Computed values

With DFT (PBE), we obtain for orthorhombic NiGe a unit cell volume of 109.9 Å³ and a number of formula units Z of 4.

With DFT (r2SCAN), we obtain for orthorhombic AgScSe2O6 (#62) a unit cell volume of 574.0 Å³ and a number of formula units Z of 4.

With GFN1-xTB (tight binding), we obtain for tetragonal PtS (remark: doubtful: it relaxed to a cell whose proportions differ from the given one's by over 8%) a unit cell volume (4 atoms) of 74.54 Å³.

With DFT (PBEsol), we obtain for In4Bi (P-3m1) a unit cell volume (Z = 1) of 134.8 Å³.

With DFT (r2SCAN), we obtain for tetragonal InTlF3 (#139) a unit cell volume of 371.6 Å³ and a number of formula units Z of 4.

With DFT (r2SCAN), we obtain for Rb2HfBr4I2 (C2/m) a unit cell volume of 687.0 Å³ and a number of formula units Z of 2.

Calculations on tetragonal Al3ZnNi3Fe (#99) with PET-OMat-S (machine-learned potential) yield a unit cell volume (8 atoms) of 95.45 Å³ and a volume per atom of 11.93 Å³.

Calculations on rhombohedral ScAuSTe (#160) with PET-OMAD-S (machine-learned potential) yield a unit cell volume (hexagonal axes, 12 atoms) of 310.7 Å³ and a volume per atom of 25.89 Å³.